Computed values

According to r²SCAN with spin–orbit coupling, tetragonal Ag3AsSe4 (I-42m) (remark: The undoped crystal's own electrons and holes change the coefficient by 10 μV/K or more up to 10¹⁹ per cm³ at 300 K, up to 10²⁰ at 600 K and up to 10²⁰ at 900 K, and the second set's often at heavier doping and lower temperature too. Those values, of which some even have their sign reversed, hang on the gap, and on giving electrons and holes the same relaxation time. r2SCAN usually makes a gap too narrow. HSE06 gives these bands a gap of 0.56 eV) has a undoped conductivity over relaxation time (a, 300 K) of 0.47 ×10¹⁸ per Ω m s, a undoped conductivity over relaxation time (a, 600 K) of 1.5 ×10¹⁸ per Ω m s, a undoped conductivity over relaxation time (a, 900 K) of 3.4 ×10¹⁸ per Ω m s, a undoped conductivity over relaxation time (c, 300 K) of 0.40 ×10¹⁸ per Ω m s, a undoped conductivity over relaxation time (c, 600 K) of 1.4 ×10¹⁸ per Ω m s and a undoped conductivity over relaxation time (c, 900 K) of 2.9 ×10¹⁸ per Ω m s.
At the r²SCAN with spin–orbit coupling level, orthorhombic ordered Hg0.5Zn0.5Se (Pmn21) (remark: The undoped crystal's own electrons and holes change the coefficient by 10 μV/K or more up to 10¹⁹ per cm³ at 600 K and up to 10¹⁹ at 900 K, and the second set's often at heavier doping and lower temperature too. Those values, of which some even have their sign reversed, hang on the gap, and on giving electrons and holes the same relaxation time. r2SCAN usually makes a gap too narrow) shows a undoped conductivity over relaxation time (a, 600 K) of 0.17 ×10¹⁸ per Ω m s, a undoped conductivity over relaxation time (a, 900 K) of 0.77 ×10¹⁸ per Ω m s and a undoped conductivity over relaxation time (b, 900 K) of 0.65 ×10¹⁸ per Ω m s.
According to HSE06 with spin–orbit coupling, rhombohedral HgAsP (R3m) has a undoped conductivity over relaxation time (600 K) of 0.017 ×10¹⁸ per Ω m s and a undoped conductivity over relaxation time (900 K) of 0.30 ×10¹⁸ per Ω m s.
According to HSE06 with spin–orbit coupling, rhombohedral HgGa4P4Se (R3m) has a undoped conductivity over relaxation time (a, 900 K) of 0.00036 ×10¹⁸ per Ω m s and a undoped conductivity over relaxation time (c, 900 K) of 0.00025 ×10¹⁸ per Ω m s.
According to r²SCAN with spin–orbit coupling, tetragonal LaTeCl (P4/nmm) (remark: The undoped crystal's own electrons and holes change the coefficient by 10 μV/K or more up to 10¹⁹ per cm³ at 900 K, and the second set's often at heavier doping and lower temperature too. Those values hang on the gap, and on giving electrons and holes the same relaxation time. r2SCAN usually makes a gap too narrow. HSE06 gives these bands a gap of 0.89 eV) has a undoped conductivity over relaxation time (600 K) of 0.0045 ×10¹⁸ per Ω m s and a undoped conductivity over relaxation time (900 K) of 0.080 ×10¹⁸ per Ω m s.
According to HSE06 with spin–orbit coupling, tetragonal AgAl5Te8 (P-42m) has a undoped conductivity over relaxation time (a, 900 K) of 0.00076 ×10¹⁸ per Ω m s and a undoped conductivity over relaxation time (c, 900 K) of 0.00027 ×10¹⁸ per Ω m s.
At the HSE06 with spin–orbit coupling level, monoclinic Ag2CdSiTeSe3 (Cm) shows a undoped conductivity over relaxation time (900 K) of 0.0048 ×10¹⁸ per Ω m s.
According to HSE06 with spin–orbit coupling, orthorhombic HfTe5 (Cmcm) has a undoped conductivity over relaxation time (a, 300 K) of 1.8 ×10¹⁸ per Ω m s, a undoped conductivity over relaxation time (a, 600 K) of 9.1 ×10¹⁸ per Ω m s, a undoped conductivity over relaxation time (a, 900 K) of 22 ×10¹⁸ per Ω m s, a undoped conductivity over relaxation time (b, 300 K) of 0.030 ×10¹⁸ per Ω m s, a undoped conductivity over relaxation time (b, 600 K) of 0.14 ×10¹⁸ per Ω m s and a undoped conductivity over relaxation time (b, 900 K) of 0.35 ×10¹⁸ per Ω m s.
At the r²SCAN with spin–orbit coupling level, monoclinic BaAg2SiTe2Se2 (C2) (remark: The undoped crystal's own electrons and holes change the coefficient by 10 μV/K or more up to 10¹⁸ per cm³ at 600 K and up to 10¹⁹ at 900 K, and the second set's often at heavier doping and lower temperature too. Those values hang on the gap, and on giving electrons and holes the same relaxation time. r2SCAN usually makes a gap too narrow. HSE06 gives these bands a gap of 0.93 eV) shows a undoped conductivity over relaxation time (best conducting, 300 K) of 4.4e-05 ×10¹⁸ per Ω m s, a undoped conductivity over relaxation time (best conducting, 600 K) of 0.020 ×10¹⁸ per Ω m s, a undoped conductivity over relaxation time (best conducting, 900 K) of 0.20 ×10¹⁸ per Ω m s, a undoped conductivity over relaxation time (second, 300 K) of 3.1e-05 ×10¹⁸ per Ω m s, a undoped conductivity over relaxation time (second, 600 K) of 0.014 ×10¹⁸ per Ω m s and a undoped conductivity over relaxation time (second, 900 K) of 0.14 ×10¹⁸ per Ω m s.
According to r²SCAN with spin–orbit coupling, trigonal AgNbTeO6 (P-31c) (remark: The undoped crystal's own electrons and holes change the coefficient by 10 μV/K or more up to 10¹⁸ per cm³ at 600 K and up to 10¹⁹ at 900 K, and the second set's often at heavier doping and lower temperature too. Those values, of which some even have their sign reversed, hang on the gap, and on giving electrons and holes the same relaxation time. r2SCAN usually makes a gap too narrow. HSE06 gives these bands a gap of 1.99 eV) has a undoped conductivity over relaxation time (a, 600 K) of 0.0046 ×10¹⁸ per Ω m s, a undoped conductivity over relaxation time (a, 900 K) of 0.13 ×10¹⁸ per Ω m s, a undoped conductivity over relaxation time (c, 600 K) of 0.0011 ×10¹⁸ per Ω m s and a undoped conductivity over relaxation time (c, 900 K) of 0.024 ×10¹⁸ per Ω m s.
At the HSE06 with spin–orbit coupling level, orthorhombic Ca2AgSi3 (Fmmm) shows a undoped conductivity over relaxation time (300 K) of 91 ×10¹⁸ per Ω m s, a undoped conductivity over relaxation time (600 K) of 91 ×10¹⁸ per Ω m s and a undoped conductivity over relaxation time (900 K) of 91 ×10¹⁸ per Ω m s.
According to HSE06 with spin–orbit coupling, monoclinic Y4C7 (P21/c) has a undoped conductivity over relaxation time (300 K) of 0.0030 ×10¹⁸ per Ω m s, a undoped conductivity over relaxation time (600 K) of 0.19 ×10¹⁸ per Ω m s and a undoped conductivity over relaxation time (900 K) of 0.95 ×10¹⁸ per Ω m s.